First-principles data

Ce2Pt7Si4 [Pnma] by r²SCAN -> closest Pt–Si contact distance 2.34 Å, closest Ce–Si contact distance 3.08 Å, closest Ce–Pt contact distance 3.09 Å
MgPd2Au8 [Immm] by r²SCAN -> closest Pd–Au contact distance 2.74 Å, closest Mg–Au contact distance 2.77 Å, shortest Au–Au distance 2.86 Å
Rb2MoSe4 [Pnma] by r2SCAN+rVV10 -> closest Mo–Se contact distance 2.30 Å, closest Rb–Se contact distance 3.38 Å
Y4C2SeS [P-6m2] by r²SCAN -> closest Y–C contact distance 2.54 Å, closest Y–S contact distance 2.86 Å, closest Y–Se contact distance 2.94 Å
C16H14O2S [P-1] by r2SCAN+rVV10 -> closest H–O contact distance 1.02 Å, closest C–H contact distance 1.08 Å, closest C–O contact distance 1.26 Å, shortest C–C distance 1.35 Å, closest C–S contact distance 1.74 Å
Sc6MnZn5 [Immm] by r²SCAN -> closest Sc–Zn contact distance 2.84 Å, closest Sc–Mn contact distance 2.91 Å
Cm2SiI2 [P-3m1] by r2SCAN+rVV10 -> Cm–Si nearest-neighbor distance 2.93 Å, Cm–I nearest-neighbor distance 3.20 Å
NdCu4Al8 [I4/mmm] by r²SCAN -> closest Cu–Al contact distance 2.56 Å, shortest Al–Al distance 2.65 Å, closest Nd–Al contact distance 3.07 Å